Crystal & Space group & Case & Functional & Remark & Result \\
\hline
SrSbNO2 & Ima2, No. 46 & - & HSE06 & - & calculated Eg (direct) 1.558 eV \\
ZnCaF4 & I41/amd, No. 141 & - & r2SCAN & - & elastic stiffness constant C11 126 GPa; elastic stiffness constant C12 28.2 GPa; elastic stiffness constant C13 52.4 GPa; elastic stiffness constant C33 152 GPa; elastic stiffness constant C44 19.0 GPa; elastic stiffness constant C66 1.0 GPa \\
Pb2Sb2O7 & Ima2 & holes & r2SCAN+SOC & - & thermopower at 300 K for a doping level of 1e+18 cm⁻³ 705 μV K⁻¹; thermopower at 300 K for a doping level of 1e+19 cm⁻³ 507 μV K⁻¹; thermopower at 300 K for a doping level of 1e+20 cm⁻³ 311 μV K⁻¹; thermopower at 300 K for a doping level of 1e+21 cm⁻³ 128 μV K⁻¹ \\
Y2IrGe2 & C2/m & (001) surface, ending in YGe over YIr & r2SCAN & - & surface energy 1.14 J m-2 \\
interface of Al0.0625Ga0.9375As0.8125Sb0.1875 with Al0.75Ga0.25As0.875Sb0.125 grown on In0.8125Ga0.1875P(001) & - & - & HSE06+SOC & - & band offset CBM(Al0.75Ga0.25As0.875Sb0.125) − CBM(Al0.0625Ga0.9375As0.8125Sb0.1875) 0.402 eV; band offset VBM(Al0.0625Ga0.9375As0.8125Sb0.1875) − VBM(Al0.75Ga0.25As0.875Sb0.125) 0.381 eV; calculated band gap Eg of Al0.0625Ga0.9375As0.8125Sb0.1875 0.871 eV; calculated band gap Eg of Al0.75Ga0.25As0.875Sb0.125 1.65 eV \\
RbPuTe2 & P63/mmc & - & r2SCAN+rVV10 & - & average electron effective mass 9.80 mₑ \\
α-MnB2O4 & - & - & r2SCAN+U & - & energy separation to the next valence band of the same spin 0.01 eV \\
InSbS3 & Pnma, No. 62 & In self-interstitial (In_i), under the most favorable growth conditions for the defect & r2SCAN+rVV10 with HSE06 band edges & further charges may be stable & ΔEf(q = +3) with the Fermi energy at the VBM -2.26 eV; ΔEf(q = +2) with the Fermi energy at the VBM -0.76 eV; ΔEf(q = +1) with the Fermi energy at the VBM 0.51 eV \\